Computed values

HT-LiCoO2 by DFT (PBEsol) -> hole mass (harmonic mean over directions) 3.769 m_e